* anti-K2NiF4-type Ca4As2O: MACE-MPA-0 (machine-learned potential) unit-cell volume 325.8 Å³, number of formula units Z 2
* SrPd2Si2 in P4/nmm: HISS conventional cell volume (Z = 2) 183.7 Å³
* Cs3NiO4 in P-1, no. 2: r2SCAN+U unit cell volume 361.0 Å³, number of formula units Z 2, volume per atom 22.56 Å³
* GaIn3Te2Se2 in P3m1, no. 156: PET-OMAD-S+D3(BJ) (machine-learned potential) cell volume 230.0 Å³, number of formula units Z 1, volume per atom 28.75 Å³